CaCN2 (space group R-3m), at 6 GPa; GGA-PBEsol; mean electron effective mass: 0.75 electron masses
Al2PSb (space group P3m1), at 0.5 GPa; GGA-PBEsol (remark: doubtful: the gap is so narrow that the bands may be inverted); mean electron effective mass: 0.16 electron masses
Al2BP3 (space group I-4m2), +0.5% uniaxial strain along [100]; optB86b-vdW; mean electron effective mass: 0.34 electron masses
tetragonal BaO<sub>2</sub>, 2.5 GPa; GGA-PBEsol; mean electron effective mass: 0.55 electron masses
orthorhombic RhOCl (space group Pmmn); r²SCAN+D4; mean electron effective mass: 0.80 electron masses
orthorhombic SbSeI (space group Pnma); r²SCAN; mean electron effective mass: 0.33 electron masses
monoclinic BaCu<sub>2</sub>O<sub>2</sub> (space group C2/m); r²SCAN; mean electron effective mass: 0.24 electron masses
rhombohedral AgBiS<sub>2</sub> (space group R-3m); GGA-PBE; mean electron effective mass: 0.27 electron masses
3C-SiC, -2.4% strain applied along the [110] axis; MS2; mean electron effective mass: 0.29 electron masses [measured: unstrained SiC (3C, F-43m): electron mass 0.32 m_e (conductivity)]
cubic Na<sub>2</sub>TaNbO<sub>6</sub> (space group Fm-3m), -1% strain applied along the [110] axis; GGA-PBEsol; mean electron effective mass: 0.39 electron masses
marcasite FeS<sub>2</sub> (space group Pnnm), 5 GPa; GGA-PBEsol; mean electron effective mass: 1.43 electron masses
monoclinic Na<sub>4</sub>SnO<sub>3</sub> (space group Cc), ε<sub>biax</sub> = -1.6% in the (100) plane; PBEsol+D3(BJ); mean electron effective mass: 1.47 electron masses
orthorhombic Li<sub>11</sub>Hf<sub>10</sub>O<sub>12</sub>N<sub>9</sub> (space group Immm); r²SCAN; mean electron effective mass: 0.31 electron masses
TiSi2C3 (space group I-4m2), +2% biaxial strain in the (001) plane; GGA-PBEsol; mean electron effective mass: 0.30 electron masses
tetragonal CdZnS<sub>2</sub> (space group P-4m2), 2 GPa; PBEsol+D3(BJ)+SOC; mean electron effective mass: 0.14 electron masses
hexagonal Ca<sub>3</sub>SbN (space group P6<sub>3</sub>/mmc); r²SCAN, without spin-orbit coupling; mean electron effective mass: 0.46 electron masses
triclinic Cd<sub>3</sub>SnSe<sub>5</sub> (space group P1); r²SCAN+rVV10; mean electron effective mass: 0.14 electron masses
trigonal Mn<sub>2</sub>PbAs<sub>2</sub> (space group P-3m1); r²SCAN+rVV10; mean electron effective mass: 0.47 electron masses
tetragonal CaSiN<sub>2</sub> (space group I-42d); r²SCAN; mean electron effective mass: 1.70 electron masses
tetragonal MgZn<sub>3</sub>Te<sub>4</sub> (space group I-42m); r²SCAN; mean electron effective mass: 0.15 electron masses
AlSb (space group F-43m), +2.25% uniaxial strain along [111]; GLLB-SC (remark: doubtful); mean electron effective mass: 0.37 electron masses [measured: unstrained AlSb (F-43m): electron mass 0.3 m_e (approximate)]
rhombohedral In<sub>3</sub>AsSe<sub>3</sub> (space group R3m); r²SCAN; mean electron effective mass: 0.10 electron masses
antifluorite Li2Se (space group Fm-3m); PBE+SOC; mean electron effective mass: 0.45 electron masses
LaYO3 (space group P3m1), +1.5% uniaxial strain along [0001]; SCAN; mean electron effective mass: 1.01 electron masses